Crystal & Symmetry & System & Functional & Remark & Result \\
\hline
AlGePSr$_{2}$ & P2$_{1}$/m & Sr vacancy, 2e site at (0.18, 0.25, 0.4), most favorable growth conditions for the defect & r²SCAN+rVV10 with HSE06 band edges & - & formation energy with Fermi level at valence band top (charge +2) 3.86 eV; formation energy with Fermi level at valence band top (charge 0) 3.46 eV; formation energy with Fermi level at valence band top (charge -2) 3.85 eV \\
silica(110) [I$\bar{4}$2d]/hafnium oxide (110) [Fm$\bar{3}$m] junction, lattice match 2 & - & - & r²SCAN+rVV10 & - & shortest distance across 1.62 Å \\
BaSSe$_{2}$Ti & P4/mmm & - & r²SCAN+rVV10 & - & field gradient Vzz (Ba) -0.53 ×10²¹ V/m²; field gradient's asymmetry (Ba) 0.00; quadrupole coupling size (Ba) 3.02 MHz; highest NQR line (Ba) 1.51 MHz; field gradient Vzz (Ti) -3.34 ×10²¹ V/m²; field gradient's asymmetry (Ti) 0.00 \\
CsF$_{6}$Hg$_{2}$Na & Pmc2$_{1}$ & - & r²SCAN & - & net moment 0.00 μB per atom \\
C$_{11}$H$_{8}$N$_{2}$ & P$\bar{1}$ & - & r²SCAN+rVV10 & - & mean Bader basin volume (C) 10.1 Å³; mean Bader basin volume (H) 6.4 Å³; mean Bader basin volume (N) 21.8 Å³ \\
Ca$_{4}$Se$_{5}$Sn$_{2}$Te & C2/m & - & DD-r²SCANH & - & computed band gap 1.97 eV \\
Sr3Au4Bi2 & C2/m & - & r²SCAN+rVV10 & - & field gradient Vzz (Bi) -51.5 ×10²¹ V/m²; field gradient's asymmetry (Bi) 0.22; quadrupole coupling size (Bi) 526 MHz; highest NQR line (Bi) 87.3 MHz \\
CuF$_{6}$HgNi & P4$_{2}$nm & - & r²SCAN+U & - & other spins edge below the valence band top 0.26 eV; other spins edge above the conduction band bottom 0.24 eV \\
RbKMnO4 & Pnma & - & r²SCAN+U & - & nearest neighbours (Mn–O) 1.63 Å; nearest neighbours (K–O) 2.74 Å; nearest neighbours (Rb–O) 2.81 Å \\
pyrite-type iron diselenide & - & (110) surface, outermost layer half a plane of Se, subsurface FeSe and Se & r²SCAN & - & surface energy 1.25 J/m² \\
AlIn$_{4}$P$_{4}$Sb & Imm2 & - & HSE & - & onset of strong absorption (10 per μm) 2.529 eV; reflectance at 589 nm 30.64 %; refractive index at 589 nm 3.457; extinction coefficient at 589 nm 0.270; refractive index at 193 nm 1.459; extinction coefficient at 193 nm 2.608 \\
double perovskite bismuth nickel manganese oxide & P2$_{1}$/c & - & r²SCAN+U & - & volume 11.6 Å³ per atom \\
Pmmn Cu3Sn(100) on I4/mmm Sr4P2O(101) & - & - & r²SCAN+rVV10 with HSE06 band edges & this method failed a lab check: a barrier's change between two metals on one substrate & electron barrier 0.74 eV; hole barrier 1.16 eV \\
B$_{2}$Ba$_{2}$CoO$_{6}$ & C2/m & - & r²SCAN+U & - & elastic constant (C46) 11.7 GPa \\
ZnV2O2F8 & P-1 & holes & r²SCAN + SOC & The holes are so heavy that they may hop rather than move in bands, which the calculation assumes & highest power factor over relaxation time (300 K) 12 ×10¹⁰ W/(m K² s); highest power factor over relaxation time (600 K) 14 ×10¹⁰ W/(m K² s); highest power factor over relaxation time (900 K) 13 ×10¹⁰ W/(m K² s) \\
BaO$_{6}$Si$_{2}$Sn & Cmcm & - & r²SCAN & - & field gradient Vzz (Ba) -9.16 ×10²¹ V/m²; field gradient's asymmetry (Ba) 0.08; quadrupole coupling size (Ba) 52.3 MHz; highest NQR line (Ba) 26.2 MHz; field gradient Vzz (Sn) -14.3 ×10²¹ V/m²; field gradient's asymmetry (Sn) 0.05 \\